Simulation summary

## V<sub>2</sub>ZnAl [P4/mmm, no. 123]
DFT (r2SCAN) results
ε<sub>2</sub>^inter(0.5 eV): 23
ε<sub>2</sub>^inter(0.75 eV): 8.7
ε<sub>2</sub>^inter(1 eV): 15
ε<sub>2</sub>^inter(1.25 eV): 20
ε<sub>2</sub>^inter(1.5 eV): 20
ε<sub>2</sub>^inter(2 eV): 27

## LuOs2Si2 [I4/mmm]
DFT (r2SCAN) results
ε<sub>2</sub>^inter(3 eV): 11
ε<sub>2</sub>^inter(5 eV): 9.6

## GdMn<sub>4</sub>Al<sub>8</sub> [I4/mmm, no. 139]
DFT (r2SCAN) results
ε<sub>2</sub>^inter(0.5 eV): 66
ε<sub>2</sub>^inter(0.75 eV): 43
ε<sub>2</sub>^inter(1 eV): 41
ε<sub>2</sub>^inter(1.25 eV): 30
ε<sub>2</sub>^inter(1.5 eV): 19
ε<sub>2</sub>^inter(2 eV): 17

## ordered CaIn<sub>2.5</sub>Ga<sub>0.5</sub> [I4/mmm, no. 139]
DFT (r2SCAN) results
ε<sub>2</sub>^inter(3 eV): 4.3
ε<sub>2</sub>^inter(5 eV): 4.9